Simulation summary

| formula | space group | theory | result |
|---|---|---|---|
| Na3MnO4 | I-42m | TM | net spin moment 0.2 μ_B/atom |
| Hg4OF6 | P63mc | DFT (r2SCAN) | E_above_hull 0.0 meV per atom; atomisation energy per atom 2.31 eV/atom; density ρ 9.81 g cm⁻³; heat of formation with spin-orbit effects included -1.387 eV/atom |
| LaZrTaN₃ | P2₁/m | DFT (r2SCAN) | stiffness coefficient c11 455 GPa; stiffness coefficient c12 117 GPa; stiffness coefficient c13 129 GPa; stiffness coefficient c22 366 GPa; stiffness coefficient c23 143 GPa; stiffness coefficient c33 423 GPa |
| Y₂Pd₂₁Si₆ | Fm3̄m | DFT (r2SCAN) | volume per atom 15 A^3/atom |